First-principles data

According to SevenNet-l3i5+D3(BJ) (machine-learned potential), TiGeO4 in Cmmm has a unit cell volume (12 atoms) of 120.6 Å³. According to SCAN+rVV10, K2SrTa2O7 in I4/mmm has a unit cell volume (24 atoms) of 340.2 Å³ and a volume per atom of 14.17 Å³. According to r²SCAN+U, β-nickelous oxalate has a unit cell volume (Z = 2) of 137.6 Å³. According to LDA, TiAg2Al in P4mm has a unit cell volume (4 atoms) of 62.88 Å³.